Computed values

With PET-OMAD-S (machine-learned potential), we obtain for B<sub>5</sub>N<sub>2</sub>PAs<sub>2</sub> (space group R3m) a lowest q = 0 optical phonon frequency ν<sub>opt</sub> (minus sign if imaginary) of 101.5 cm⁻¹. Calculations on Pd<sub>2</sub>LaLiGe<sub>2</sub> (space group P-3m1) with HSE06 yield a calculated energy gap of 0.00 eV. With HSE06, we obtain for (C4H6O6)(C4H4N2) (space group P1) a calculated E<sub>g</sub> (direct) of 4.52 eV and a calculated band gap with SOC of 4.37 eV. Calculations on gadolinium ruthenate (space group Fd-3m) with r²SCAN yield a modulus of rigidity of 92 GPa and a Young's modulus of 240 GPa. With HSE06+D3, we obtain for PF5 (space group P63/mmc) (at 1.5 GPa) (remark: doubtful: two programs disagree under rVV10) a volume per atom of 12.3 Å3/atom. Calculations on Al<sub>2</sub>InN<sub>3</sub> (space group I-4m2) with PET-OMat-S (machine-learned potential) (remark: without LO-TO splitting) yield a maximum zone-center phonon frequency (no LO-TO splitting) of 702 cm⁻¹. Calculations on an interstitial hydrogen atom in TaLiO<sub>2</sub> (space group P6<sub>3</sub>/mmc) with the study of a defect (r2SCAN+rVV10, against HSE06's band edges) yield an E<sub>f</sub>(defect) at E<sub>F</sub> = (E<sub>V</sub> + E<sub>C</sub>)/2 for the most favorable chemical potentials of 2.80 eV and a formation energy of interstitial H⁺ with the Fermi level at the valence band maximum of 1.45 eV. Calculations on In<sub>2</sub>Sr<sub>3</sub>O<sub>6</sub> (space group I4/mmm) with DD-RSH-CAM yield a calculated band gap energy E<sub>g</sub> from DD-RSH-CAM of 3.46 eV. With r²SCAN, we obtain for Rh<sub>9</sub>YCa<sub>2</sub> (space group R-3m) a maximum ρλ over the transport axes of 26.6 ×10⁻¹⁶ Ω m². With r²SCAN, we obtain for Au<sub>2</sub>Cu<sub>3</sub>La (space group P6/mmm) a calculated energy gap of 0.00 eV. Calculations on Rb2LiPF6 (space group Fm-3m, No. 225) with r²SCAN (remark: doubtful) yield a m<sub>h</sub>* (harmonic average over directions) of 2.589 m_0. With r2SCAN + spin-orbit coupling, we obtain for BaAcO2Br (space group I4mm, No. 107) a valence-band spin splitting of 20 meV, a conduction band spin-splitting energy of 5 meV and a CB spin-splitting coefficient α of 0.25 eV Å. Calculations on AlAs(100)/ZnSe(100), fit 2 with r2SCAN+rVV10 (remark: this method missed its lab check) yield a conduction band offset of the film with respect to the substrate of -0.07 eV. With r²SCAN, we obtain for Ag<sub>6</sub>SbO<sub>6</sub> (space group P-31c) an O 2p PDOS per atom integrated over occupied states of 5.1 and a centroid of the occupied O 2p PDOS (E<sub>F</sub> = 0) of -3.72 eV. Calculations on Pu<sub>2</sub>CeNa<sub>3</sub>Se<sub>6</sub> (space group C2/m) with r2SCAN+rVV10 yield an electron effective mass at 5° from the a axis of 14 m_0 and an electron effective mass along [010] of 30 m_0. Calculations on Sn2Cd2S3Se (space group Pmm2) (on the lattice of Pb2Cd2S3Se) with HSE06 yield a calculated energy gap of 1.15 eV. Calculations on n-type conduction in CuLaBaSe<sub>3</sub> (space group Cmcm) with r2SCAN + spin-orbit coupling yield a thermopower at 600 K for a doping level of 1e+18 cm⁻³ of -533 μV K⁻¹, a thermopower at 600 K for a doping level of 1e+19 cm⁻³ of -337 μV K⁻¹, a thermopower at 600 K for a doping level of 1e+20 cm⁻³ of -154 μV K⁻¹ and a thermopower at 600 K for a doping level of 1e+21 cm⁻³ of -41 μV K⁻¹. With r2SCAN+U, we obtain for Sr2La2MgMnO8 (space group Pmm2) a m*<sub>h</sub>,∥c of 2.8 m_0, a b-axis hole effective mass of 3.8 m_0 and a hole effective mass along a of 9.8 m_0. Calculations on the (110) surface plane of CdBeSe<sub>2</sub> (space group I-42d) (4.0-Å-thick slab) with HSE06 yield a calculated energy gap of 3.63 eV. With r²SCAN, we obtain for Fe14CoAl (space group Cmmm) a V<sub>zz</sub>(Co) of 3.68 ×10²¹ V/m², an EFG asymmetry parameter η at the Co site of 0.25, an unsigned quadrupole coupling constant (QCC) of Co of 37.4 MHz, a frequency of the uppermost Co NQR line of 7.96 MHz, a V<sub>zz</sub>(Al) of 0.58 ×10²¹ V/m² and an EFG asymmetry parameter η at the Al site of 0.59. Calculations on Sn<sub>2</sub>VTa<sub>5</sub> (space group P-4m2) with r²SCAN yield a D(E<sub>F</sub>) with spin-orbit interaction of 0.93 per eV per atom. Calculations on Ga<sub>3</sub>RuNi<sub>2</sub>Zr<sub>3</sub> (space group P-62m) with r²SCAN yield an unsigned quadrupole coupling constant (QCC) of Ni of 23.3 MHz, a frequency of the uppermost Ni NQR line of 11.7 MHz, a V<sub>zz</sub>(Ru) of 18.6 ×10²¹ V/m², an EFG asymmetry parameter η at the Ru site of 0.00, an unsigned quadrupole coupling constant (QCC) of Ru of 207 MHz and a frequency of the uppermost Ru NQR line of 62.2 MHz. Calculations on Sn<sub>2</sub>ZnY (space group P4/nmm) with r²SCAN yield an yttrium phonon band centre of 133 cm⁻¹, a zinc phonon band centre of 115 cm⁻¹ and a tin phonon band centre of 102 cm⁻¹. With r²SCAN, we obtain for BaSbF7 (space group P21/c) an electron band mass of 0.91 m_0.